Compound; Symmetry; Functional; Result
rhombohedral Ba2 Cl1 Cu1 O2; No. 166; r2SCAN+rVV10; "unit cell volume (hexagonal axes, 18 atoms) 443.0 Å³; volume per atom 24.61 Å³"
antiperovskite La3InC; -; PBE; "unit cell volume (5 atoms) 144.9 Å³; volume per atom 28.98 Å³"
tetragonal niobium phosphide; No. 109; r2SCAN; "unit cell volume 127.7 Å³; number of atoms in the cell 8"
Heusler Co2FeGe; No. 225; PBEsol; "unit cell volume (Z = 4) 180.5 Å³; volume per atom 11.28 Å³"